{"formula": "orthorhombic YGaSe2H2", "sg": "Pmm2", "xc": "PET-MAD-S 1.6 (machine-learned potential)", "cell volume [Å³]": 93.24, "number of formula units Z": 1}
{"formula": "D88 Ti5Si3", "xc": "HSE", "unit cell volume [Å³]": 243.0, "number of atoms in the cell": 16, "volume per atom [Å³]": 15.19}
{"formula": "orthorhombic Pb5STe2Se2", "sg": "Imm2", "xc": "PET-OMAD-S (machine-learned potential)", "cell volume V [Å³]": 598.3, "number of atoms in the cell": 20, "volume per atom [Å³]": 29.91}
{"formula": "orthorhombic K2NaGaAs2", "sg": "Ibam", "xc": "r²SCAN", "cell volume (24 atoms) [Å³]": 656.2}
{"formula": "trigonal NaCuFe2O4", "sg": "P-3m1", "xc": "r²SCAN+U", "unit cell volume [Å³]": 88.16, "number of atoms in the cell": 8, "volume per atom [Å³]": 11.02}
{"formula": "hexagonal BeO", "sg": "P63/m", "xc": "LDA", "volume of the conventional unit cell [Å³]": 94.87, "number of formula units Z": 6}
{"formula": "orthorhombic Fe4Co2GaSb2", "sg": "Cmcm", "xc": "r²SCAN", "cell volume V [Å³]": 568.8, "number of formula units Z": 4}
{"formula": "Bi24NbSb7S48", "sg": "P1", "xc": "r²SCAN+rVV10", "unit cell volume [Å³]": 2058, "number of formula units Z": 1}
{"formula": "monoclinic Hg2TiSe4", "sg": "C2", "xc": "GGA-PBEsol", "cell volume (Z = 2) [Å³]": 372.3, "volume per atom [Å³]": 26.59}
{"formula": "CaHgO2", "sg": "R-3m", "xc": "HSE", "volume of the conventional unit cell (hexagonal axes, Z = 3) [Å³]": 209.6}
{"formula": "orthorhombic Ruddlesden–Popper La4Ni3O10", "sg": "Cmce", "xc": "GGA-PBE", "conventional cell volume (Z = 4) [Å³]": 841.8}
{"formula": "orthorhombic K2PdS2", "sg": "Immm", "xc": "OFR2", "cell volume V (Z = 2) [Å³]": 235.1, "volume per atom [Å³]": 23.51}
{"formula": "rhombohedral CsReF6", "sg": "R-3", "xc": "SevenNet-l3i5+D3(BJ) (machine-learned potential)", "volume of the unit cell (hexagonal axes, Z = 3) [Å³]": 434.0, "volume per atom [Å³]": 18.08}
{"formula": "monoclinic PtCl2Br2", "sg": "P2/m", "xc": "LDA", "cell volume [Å³]": 111.5, "number of atoms in the cell": 5, "volume per atom [Å³]": 22.30}
{"formula": "trigonal MgZnO2", "sg": "P-3m1", "xc": "GGA-PBEsol", "conventional cell volume [Å³]": 114.6, "number of formula units Z": 3}
{"formula": "rhombohedral Ti3Mo3Si2", "sg": "R32", "xc": "GGA-PBE", "unit-cell volume (hexagonal axes, 24 atoms) [Å³]": 359.3}
{"formula": "ScZn2SbS5O", "sg": "P1", "xc": "r²SCAN+rVV10", "unit-cell volume (Z = 1) [Å³]": 184.8}
{"formula": "Sc8C2N3", "sg": "C2/m", "xc": "r²SCAN", "volume of the unit cell (26 atoms) [Å³]": 392.1}
{"formula": "antiperovskite Sc3BPb", "xc": "GGA-PBEsol", "cell volume (Z = 1) [Å³]": 99.30}
{"formula": "SnGeC14", "sg": "Imm2", "xc": "GGA-PBE", "cell volume V [Å³]": 251.6, "number of formula units Z": 2}
{"formula": "1T-PdSe2", "sg": "P-3m1", "xc": "rVV10", "volume of the conventional unit cell (3 atoms) [Å³]": 63.14, "volume per atom [Å³]": 21.05}
{"formula": "orthorhombic GeO2", "sg": "Ibam", "xc": "PET-OMAD-S (machine-learned potential)", "volume of the unit cell [Å³]": 535.6, "number of atoms in the cell": 36, "volume per atom [Å³]": 14.88}
{"formula": "tetragonal CrTiN2", "sg": "P4/mmm", "xc": "GGA-PBEsol", "unit cell volume (4 atoms) [Å³]": 35.72}
{"formula": "Sn2TiSe4Te2", "sg": "C2/m", "xc": "r²SCAN+D3(BJ)-ATM+SOC", "cell volume V [Å³]": 484.4, "number of atoms in the cell": 18}